Computed values

When Ni3P-type Ta$_{3}$Ge is calculated with r²SCAN, the conventional cell volume is 553.0 Å³ and the number of formula units Z is 8.
When Ti2TaCo6Pt3 [Pmm2] is calculated with LDA, the cell volume V (12 atoms) is 146.1 Å³.
When tetragonal IrCoNiSi$_{6}$ [I4mm] is calculated with LDA, the volume of the conventional unit cell is 238.7 Å³ and the number of atoms in the cell is 18.
When trigonal CsNaZn$_{2}$Sb$_{2}$ [P-3m1] is calculated with PBEsol, the cell volume is 178.4 Å³ and the number of formula units Z is 1.
When rhombohedral Mg$_{2}$HfGeO$_{6}$ [R3] is calculated with LDA, the cell volume V (hexagonal axes) is 306.4 Å³ and the number of formula units Z is 3.
When K3Sc2USe6 [C2/m, #12] is calculated with r2SCAN+rVV10, the cell volume V is 655.2 Å³, the number of formula units Z is 2 and the volume per atom is 27.30 Å³.
We ran r2SCAN+rVV10 on Ga5P4Sb [R3m] and found that its unit cell volume (hexagonal axes, 30 atoms) is 648.8 Å³ and its volume per atom is 21.63 Å³.
We ran MACE-MPA-0+D3(BJ) (machine-learned potential) on trigonal MgCdS$_{2}$ [P3m1] and found that its cell volume V (4 atoms) is 95.01 Å³.
We ran rVV10 on triclinic CrCo$_{3}$Te$_{4}$Br$_{4}$ [P1] and found that its cell volume V is 293.9 Å³, its number of atoms in the cell is 12 and its volume per atom is 24.49 Å³.
We ran r2SCAN+rVV10 on tetragonal SrRuPH [P4/nmm] and found that its volume of the conventional unit cell is 135.9 Å³ and its number of formula units Z is 2.
When SrYCuSe3 [Cmcm] is calculated with PET-OMat-S (machine-learned potential), the unit cell volume (24 atoms) is 592.8 Å³.
When tetragonal YPd$_{6}$Zn [P4/mmm] is calculated with AM05, the conventional cell volume (Z = 1) is 123.6 Å³.
We ran PBE on tetragonal Ge$_{5}$Si [I-4m2] and found that its volume of the conventional unit cell (12 atoms) is 279.5 Å³.
When tetragonal Ga$_{4}$GeS$_{4}$ [I-4] is calculated with r²SCAN, the unit-cell volume is 400.0 Å³ and the number of atoms in the cell is 18.
We ran PBEsol on orthorhombic NiPtAgCuTi$_{4}$ [Pmm2] and found that its unit cell volume is 116.3 Å³, its number of formula units Z is 1 and its volume per atom is 14.53 Å³.
We ran PBEsol on trigonal HgZnS$_{2}$ [P3m1] and found that its conventional cell volume is 88.80 Å³ and its number of formula units Z is 1.
When monoclinic CoCrGe$_{2}$ [P2$_{1}$] is calculated with PBE, the volume of the conventional unit cell (Z = 2) is 104.6 Å³.
When C4H5N3Te [P-1] is calculated with r2SCAN+D3(BJ), the cell volume (Z = 2) is 297.2 Å³.
When hexagonal YAlGa [P-6m2] is calculated with LDA (remark: doubtful: it relaxed to a cell whose proportions differ from the given one's by over 8%), the unit cell volume is 57.88 Å³ and the number of atoms in the cell is 3.
When rhombohedral U$_{6}$Ni$_{6}$Sb$_{5}$As$_{3}$ [R3] is calculated with r2SCAN+rVV10, the cell volume V (hexagonal axes) is 1179 Å³ and the number of formula units Z is 3.
When tetragonal Sr$_{6}$CTeCl$_{6}$ [P4/mmm] is calculated with PBEsol, the conventional cell volume (14 atoms) is 424.9 Å³.
We ran r2SCAN+U+rVV10 on monoclinic Ni$_{2}$FeO$_{3}$F [C2/m] and found that its unit-cell volume is 289.5 Å³, its number of atoms in the cell is 28 and its volume per atom is 10.34 Å³.
When tetragonal ScAlN$_{2}$ [I4$_{1}$/amd] is calculated with PBEsol, the conventional cell volume is 158.4 Å³ and the number of formula units Z is 4.
We ran PBE on cubic potassium cadmium fluoride and found that its cell volume is 89.11 Å³ and its number of atoms in the cell is 5.